First-principles data

NiSeBr (C2/m) by rev-vdW-DF2 => volume of the conventional unit cell (12 atoms) 287.4 Å³, volume per atom 23.95 Å³
Cs3LaSm2Te6 (C2/m) by r2SCAN+rVV10 => unit-cell volume 984.5 Å³, number of formula units Z 2